Calculated properties

Task: estimate the PBEsol result for HfTiB4 (P6/mmm).
Answer: cell volume 54.33 Å³ and number of formula units Z 1

Task: estimate the PET-MAD-S 1.6 (machine-learned potential) result for fluorite-type SiO2.
Answer: cell volume V (Z = 4) 93.13 Å³

Q: What does PBEsol give for CoCu7 (P2_1/m)?
A: The unit cell volume (16 atoms) is 179.1 Å³.

Q: What does r²SCAN+rVV10 give for CeErSe3 (Cmcm)?
A: The unit cell volume is 528.2 Å³ and the number of formula units Z is 4.

Q: What does r2SCAN give for La2MgCu2 (P4/mbm)?
A: The volume of the unit cell (Z = 2) is 246.8 Å³.

Task: estimate the r²SCAN+D3(BJ)-ATM result for C15H10O2 (P-1).
Answer: volume of the unit cell 505.0 Å³ and number of formula units Z 2

Q: What does revPBE give for Li3AlGa2O6 (C2/m)?
A: The unit cell volume is 218.5 Å³ and the number of atoms in the cell is 24.

Task: estimate the PBEsol result for FeTeS (Pmn2_1).
Answer: volume of the conventional unit cell 99.62 Å³ and number of formula units Z 2